Calculated properties

1. Mg3Zn5O8 [Pm]: SevenNet-l3i5 (machine-learned potential) conventional cell volume 197.5 Å³, number of atoms in the cell 16
2. CaCu₂Sn [Fm3̄m]: r²SCAN conventional cell volume (16 atoms) 289.0 Å³, volume per atom 18.06 Å³
3. BeSe [P3̄m1]: rev-vdW-DF2 conventional cell volume 73.68 Å³, number of atoms in the cell 4
4. W3Ag [Pm-3m]: EAM (force field) conventional cell volume (Z = 1) 70.40 Å³
5. ZrPd2 [Fmmm]: PBEsol conventional cell volume 200.9 Å³, number of formula units Z 4, volume per atom 16.74 Å³
6. LaSc₅Al₄ [P4/mmm]: PET-OMAD-S (machine-learned potential) conventional cell volume (Z = 1) 207.9 Å³
7. TaW₂ [Fmmm]: EAM (force field) conventional cell volume (12 atoms) 197.4 Å³
8. Zn₂In₂Te₅ [C2]: r²SCAN conventional cell volume (Z = 2) 597.4 Å³
9. TiSn₃S₄Se₄ [Pm]: r2SCAN+rVV10 conventional cell volume 289.3 Å³, number of atoms in the cell 12, volume per atom 24.11 Å³
10. Rb₂CO₃ [P2₁/c]: PBE0 conventional cell volume 450.0 Å³, number of formula units Z 4, volume per atom 18.75 Å³
11. TmMn₃Pt₈Si₄ [R3m]: PBE conventional cell volume (hexagonal axes) 742.1 Å³, number of atoms in the cell 48, volume per atom 15.46 Å³
12. ClO₂F [P2₁2₁2₁]: r2SCAN+D4 conventional cell volume (Z = 4) 247.5 Å³, volume per atom 15.47 Å³